Computed values

Q: What does r2SCAN+U give for Na3LiCrSbO6 (C2, no. 5)?
A: The Curie Weiss temperature is -19 K.

Q: What does r2SCAN, Reuss's bound at 300 K give for La3In5O12 (Ia-3d)?
A: The Reuss bulk modulus at 300 K by r2SCAN is 125.9 GPa.

Q: What does HSE06+BSE give for GaAsO4 (gallium(III) arsenate) (I-4, no. 82) (using the AlAsO4 cell parameters)?
A: The binding energy of the lowest direct exciton is 1.398 eV, the energy of the lowest bright exciton is 4.505 eV and the refractive index at 589 nm with excitons is 1.704.

Q: What does r2SCAN+rVV10 give for Tm13In2 (P-1, no. 2)?
A: The volume is 28.5 Å³/atom.

Q: What does r2SCAN+SOC give for conduction electrons in Sr2Bi3 (Pnna, no. 52) (remark: The undoped crystal's own electrons and holes change the coefficient by 10 μV/K or more up to 10²¹ per cm³ at 300 K, up to 10²¹ at 600 K and up to 10²¹ at 900 K, and the second set's often at heavier doping and lower temperature too. Those values hang on the overlap, and on giving electrons and holes the same relaxation time. r2SCAN can close a real gap. HSE06 gives these bands no gap)?
A: The Seebeck coefficient at 300 K (doping 1e+18 per cm³) is -8 μV/K, the Seebeck coefficient at 300 K (doping 1e+19 per cm³) is -8 μV/K, the Seebeck coefficient at 300 K (doping 1e+20 per cm³) is -8 μV/K and the Seebeck coefficient at 300 K (doping 1e+21 per cm³) is -6 μV/K.

Task: estimate the DFT-r2SCAN result for Mo_{V} (site 1 of 2) in TiTaV2O6 (R3, no. 146) (1-in-8 replacement) (remark: doubtful: the average over energy may be far from the value at the Fermi level itself, and can even change the other way).
Answer: density of states within about 0.4 eV of the Fermi level 0.283 states/eV per atom

Q: What does DFT-r2SCAN give for Sc2Pt3Sn (P-3m1, no. 164)?
A: The absorption of a small sphere in water (400 to 700 nm) is 24 μm²/μm³ and the absorption of a small sphere in water (700 to 1350 nm) is 4.7 μm²/μm³.

Task: estimate the DFT-r2SCAN result for Ag3AuIn8 (Pm-3m, no. 221).
Answer: bulk modulus 58 GPa

Task: estimate the DFT-r2SCAN result for Ti4Rh2N (Fd-3m).
Answer: mean Bader charge (Ti) 1.42 e, mean Bader charge (Rh) -1.92 e and mean Bader charge (N) -1.84 e

Task: estimate the r2SCAN with HSE06 band edges result for Se vacancy in Mg2GeSe4 (Pnma) (site 8d at 0.17 0.52 0.25, in the growth that favours it most) (remark: further charges may be stable).
Answer: formation energy with Fermi level in mid gap 1.41 eV

Task: estimate the DFT-PBEsol result for Ti4W (I4/m, no. 87).
Answer: energy of formation 0.02 eV/atom

Task: estimate the HSE06+SOC result for conduction electrons in SrZnSi (P63/mmc, no. 194).
Answer: Seebeck coefficient at 600 K (doping 1e+18 per cm³) -5 μV/K, Seebeck coefficient at 600 K (doping 1e+19 per cm³) -6 μV/K, Seebeck coefficient at 600 K (doping 1e+20 per cm³) -16 μV/K and Seebeck coefficient at 600 K (doping 1e+21 per cm³) -51 μV/K

Q: What does DFT-r2SCAN give for Mg5AgGa2 (Pbam, no. 55)?
A: The elastic constant (C11) is 94.9 GPa, the elastic constant (C12) is 31.6 GPa, the elastic constant (C13) is 28.1 GPa, the elastic constant (C22) is 80.8 GPa, the elastic constant (C23) is 49.4 GPa and the elastic constant (C33) is 78.6 GPa.

Q: What does DFT-r2SCAN give for V4C3 (R-3m)?
A: The states at the Fermi level is 0.58 per eV per atom.

Q: What does r2SCAN+rVV10 give for C4H10N8NiS2 (C2/c)?
A: The energy above hull is 55 meV/atom, the cohesive energy is 4.37 eV/atom and the density is 2.05 g/cm³.

Q: What does r2SCAN+D3 give for a-S0.69As0.26Si0.05 (remark: a learned potential made the glass)?
A: The formation energy is -0.131 eV/atom.